Simulation summary

Task: estimate the DFT (PBEsol) result for Cu3AlGa2O6 (No. 12).
Answer: lowest optical phonon at the zone centre (negative if imaginary) 87.76 cm⁻¹, mean electronic relative permittivity 5.931 and long-wavelength refractive index (mean over directions) 2.436

Q: What does AM05 give for CsNa2Bi (No. 225)?
A: The lowest optical phonon at the zone centre (negative if imaginary) is 50.58 cm⁻¹.

Task: estimate the DFT (PBEsol) result for Hg3AsCl3 (No. 6).
Answer: lowest optical phonon at the zone centre (negative if imaginary) 11.72 cm⁻¹

Task: estimate the DFT (LDA) result for Ge2TiF8 (No. 12) (remark: doubtful: it relaxed to a cell whose proportions differ from the given one's by over 8%).
Answer: lowest optical phonon at the zone centre (negative if imaginary) 55.51 cm⁻¹

Q: What does DFT (PBEsol) give for ordered BaSrTiTe3.5Se0.5 (No. 1) (at p = 2 GPa)?
A: The lowest optical phonon at the zone centre (negative if imaginary) is 28.04 cm⁻¹.

Task: estimate the MACE-MPA-0 (machine-learned potential) result for In2As (P63/mmc).
Answer: lowest optical phonon at the zone centre (negative if imaginary) -61.71 cm⁻¹

Q: What does SevenNet-0 (machine-learned potential) give for Hf3S (No. 182) (remark: doubtful: it relaxed to a cell whose proportions differ from the given one's by over 8%)?
A: The lowest optical phonon at the zone centre (negative if imaginary) is 30.16 cm⁻¹.

Q: What does DFT (PBEsol) give for HfIn2Al (No. 119)?
A: The lowest optical phonon at the zone centre (negative if imaginary) is 71.89 cm⁻¹.

Q: What does Tersoff (force field) give for carborundum (No. 156) (+3% (11-20) biaxial strain)?
A: The lowest optical phonon at the zone centre (negative if imaginary) is 189.7 cm⁻¹.

Task: estimate the PET-OMat-S (machine-learned potential) result for Cu2CdSiSe4 (No. 31) (ε_[100] = +2%, uniaxial).
Answer: lowest optical phonon at the zone centre (negative if imaginary) 30.75 cm⁻¹

Q: What does MACE-MPA-0 (machine-learned potential) give for IrCo2NiGa4 (R-3m)?
A: The lowest optical phonon at the zone centre (negative if imaginary) is 74.51 cm⁻¹.

Task: estimate the DFT (r2SCAN) result for LuZrTi2P2 (No. 107) (-1.5% (001) biaxial strain).
Answer: lowest optical phonon at the zone centre (negative if imaginary) 133.3 cm⁻¹

Task: estimate the PET-MAD-S 1.6+D3(BJ) (machine-learned potential) result for LiYLuF7 (No. 38).
Answer: lowest optical phonon at the zone centre (negative if imaginary) -268.0 cm⁻¹

Q: What does DFT (PBEsol) give for Heusler ZrPd2Al (Fm-3m)?
A: The lowest optical phonon at the zone centre (negative if imaginary) is 69.98 cm⁻¹.

Q: What does PET-OMAD-S (machine-learned potential) give for LaAl2SiSn (P3m1)?
A: The lowest optical phonon at the zone centre (negative if imaginary) is 81.97 cm⁻¹.

Q: What does HISS give for ScRhFeCd (No. 216) (remark: doubtful: the run may have ended in a false, metastable or unconverged electronic or spin state)?
A: The lowest optical phonon at the zone centre (negative if imaginary) is -93.65 cm⁻¹.